Q: What does AMSET without the carriers' screening of phonons (r2SCAN's bands fitted to HSE06's, with spin-orbit coupling) give for Bi2 La4 O9 in P1?
A: The μ<sub>n</sub> at 900 K from AMSET is 0.0 cm²/Vs, the peak n-type thermoelectric power factor S²σ at 900 K from AMSET is 0.7 μW/(cm K²), the n-type Seebeck coefficient S (10¹⁹ cm⁻³, 900 K, AMSET) is -478 uV/K, the maximum n-type thermoelectric figure of merit at 900 K for an assumed κ<sub>L</sub> is 0.06, the second-best-axis μ<sub>n</sub> at 900 K computed with AMSET is 0.0 cm²/Vs and the inverse electron lifetime due to polar phonons in the impurity-free crystal at 900 K is 1228.5 per ps.

Task: estimate the AMSET without the carriers' screening of phonons (r2SCAN's bands fitted to HSE06's, with spin-orbit coupling) result for Al2 Mo1 O6 in P4<sub>2</sub>/mnm.
Answer: μ<sub>n</sub> at 900 K from AMSET 3 cm²/Vs, peak n-type thermoelectric power factor S²σ at 900 K from AMSET 2.5 μW/(cm K²), n-type Seebeck coefficient S (10¹⁹ cm⁻³, 900 K, AMSET) -422 uV/K, maximum n-type thermoelectric figure of merit at 900 K for an assumed κ<sub>L</sub> 0.20, second-best-axis μ<sub>n</sub> at 900 K computed with AMSET 2 cm²/Vs and inverse electron lifetime due to polar phonons in the impurity-free crystal at 900 K 499.6 per ps

Q: What does AMSET without the carriers' screening of phonons (r2SCAN's bands fitted to HSE06's, with spin-orbit coupling) give for LaInO<sub>3</sub> (lanthanum indate) in P6<sub>3</sub>cm?
A: The μ<sub>n</sub> at 900 K from AMSET is 9 cm²/Vs, the peak n-type thermoelectric power factor S²σ at 900 K from AMSET is 2.4 μW/(cm K²), the n-type Seebeck coefficient S (10¹⁹ cm⁻³, 900 K, AMSET) is -311 uV/K, the maximum n-type thermoelectric figure of merit at 900 K for an assumed κ<sub>L</sub> is 0.18, the second-best-axis μ<sub>n</sub> at 900 K computed with AMSET is 9 cm²/Vs and the inverse electron lifetime due to polar phonons in the impurity-free crystal at 900 K is 441.3 per ps.

Task: estimate the AMSET without the carriers' screening of phonons (r2SCAN's bands fitted to HSE06's, with spin-orbit coupling) result for NaZn(SO4)F in C2/c.
Answer: μ<sub>n</sub> at 900 K from AMSET 2 cm²/Vs, peak n-type thermoelectric power factor S²σ at 900 K from AMSET 1.1 μW/(cm K²), n-type Seebeck coefficient S (10¹⁹ cm⁻³, 900 K, AMSET) -351 uV/K, maximum n-type thermoelectric figure of merit at 900 K for an assumed κ<sub>L</sub> 0.09, second-best-axis μ<sub>n</sub> at 900 K computed with AMSET 2 cm²/Vs and inverse electron lifetime due to polar phonons in the impurity-free crystal at 900 K 1470.8 per ps